Simulation summary

Formula; Space group; Case; Method; Calculated band gap energy at the crystal face [eV]
(100) La4Bi2S9 surface; Pnma, #62; a half layer of S termination above S, La, BiS, Bi, S, S, S, S, La, La, La, S, S, S, S, La, La, La, S, S, S, S, Bi, BiS, La, S, 2 S and S; r2SCAN+rVV10; 1.12
ZrS3; P21/m; (102) surface, ending in S over S, Zr, S, S, S and S; r2SCAN+rVV10; 1.44
(100) Cu2NiO3 surface; Pmmn, #59; Cu2NiO3 termination above Cu2NiO3; r2SCAN+U; 0.49
CdSiP2 (cadmium silicon diphosphide); I-42d, #122; (001) surface, a half layer of P termination above CdSi; DFT (r2SCAN); 0.83
(013) SrAu2P4 surface; Fddd, #70; a half layer of SrAu2 termination above P; DFT (r2SCAN); 0.00
rossite (CaV2O6·4H2O); -; (001) surface, H termination above H and O; DFT (r2SCAN); 2.93
Lu2O2(O2); C2/m, #12; (11-1) surface, O termination above O and Lu; DFT (r2SCAN); 3.86
(010) chalcostibite copper antimony disulphide surface; -; CuSbS2 termination above CuSbS2; r2SCAN+rVV10; 0.87